First-principles data

[Boltzmann equation in the hybrid HSE06+D3] YBiSe3 (space group R3m), temperature: 300 (remark: relaxed again to a volume 9% smaller than its try's): average lattice thermal conductivity at room temperature from the Boltzmann transport equation (HSE06) = 3.60 W/(m·K), lattice contribution to the thermal conductivity at room temperature, minimized over direction (Boltzmann equation, HSE06 hybrid functional) = 1.68 W/(m·K), lattice thermal conductivity anisotropy ratio κ_max/κ_min at room temperature (BTE, HSE06) = 2.72, HSE06-BTE average phonon linewidth normalized by frequency at room temperature = 1.33 %, fractional contribution of the wave-like channel to κph at room temperature (BTE, HSE06 force constants) = 1.92 %
[r2SCAN+rVV10] Cs4La3CeTe8 (space group R-3m): net spin moment = 0.06 μ_B/atom